Compound	Space group	Case	Theory	Result
Ag8 In1 Mg2	Imm2, No. 44	-	DFT-r2SCAN	product of resistivity and electron mean free path along the least favourable axis 12.5 ×10⁻¹⁶ Ω m²
Al2 Fe3 Mn1	Cmmm, No. 65	at 2 GPa	PBEsol+DMFT	maximum long-time d-shell magnetic moment in the paramagnetic phase 1.958 μB; largest instantaneous d-shell magnetic moment 2.607 μB; quasiparticle mass enhancement 1/Z 2.855